First-principles data

Task: estimate the r2SCAN shifted to the HSE06 gap result for monoclinic Ba$_{6}$Y$_{2}$Ga$_{4}$O$_{15}$ [P2/c].
Answer: lowest photon energy with direct absorption coefficient α$_{dir}$ ≥ 1 μm⁻¹ 5.39 eV, calculated absorption edge offset above E$_{g}$ 0.06 eV, lowest photon energy with direct absorption coefficient α$_{dir}$ ≥ 10 μm⁻¹ 6.36 eV, direct contribution to the absorption coefficient at 589 nm 0.00 per μm and ideal solar cell efficiency η (thickness L = 0.5 μm, direct absorption) 0.0 %